| Compound | Space group | Functional | Remark | Result |
|---|---|---|---|---|
| amorphous arsenic-antimony-tellurium (7 at.% As, 7 at.% Sb and 86 at.% Te) | - | r2SCAN+rVV10 | a learned potential made the glass | vibrational entropy at 300 K 6.17 k_B per atom; zero-point energy 16.5 meV/atom |
| InZn2Ti5 | I4/mmm | r2SCAN | - | energy above hull 15 meV/atom; cohesive energy 3.81 eV/atom; states at Fermi level 0.57 per eV per atom; unenhanced Sommerfeld coefficient 10.72 mJ/(mol K²); density 5.98 g/cm³ |